DFT results

We ran r²SCAN+D4 on monoclinic As2Se3 [P21/c] and found that its unit cell volume (20 atoms) is 531.6 Å³.
We ran r2SCAN meta-GGA on Pb4Hf3TiO12 [Pc] and found that its unit cell volume is 555.6 Å³ and its number of formula units Z is 2.
We ran r2SCAN meta-GGA on wurtz-stannite ZnCu2GeSe4 and found that its cell volume is 348.8 Å³ and its number of atoms in the cell is 16.
We ran PET-OMAD-S (machine-learned potential) on cubic LaAlO3 [Pm-3m] and found that its unit cell volume is 54.61 Å³ and its number of formula units Z is 1.
When cubic Laves phase SrPd2 [Fd-3m] is calculated with GGA-PBE, the cell volume is 497.3 Å³ and the number of formula units Z is 8.
When Ag2SOH2 [Pmn21] is calculated with GGA-PBEsol, the volume of the unit cell is 165.0 Å³, the number of formula units Z is 2 and the volume per atom is 13.75 Å³.
We ran r²SCAN+D3(BJ) on epsilon-InSe [P-6m2] and found that its conventional cell volume (Z = 4) is 236.5 Å³.
When AgTmS2 [I41md] is calculated with r2SCAN meta-GGA, the cell volume (Z = 4) is 340.2 Å³.
When PtCo2Fe2 [R3m] is calculated with EAM (force field), the volume of the unit cell (hexagonal axes, Z = 3) is 180.2 Å³.
When CuPdNb2 [P4/mmm] is calculated with r2SCAN meta-GGA, the cell volume is 61.84 Å³ and the number of formula units Z is 1.
We ran PET-OMAD-S (machine-learned potential) on Au2V [C2/m] and found that its cell volume is 186.3 Å³ and its number of atoms in the cell is 12.
We ran r2SCAN meta-GGA on TiLaLiO4 [P4/nmm] and found that its unit cell volume (Z = 2) is 171.6 Å³ and its volume per atom is 12.26 Å³.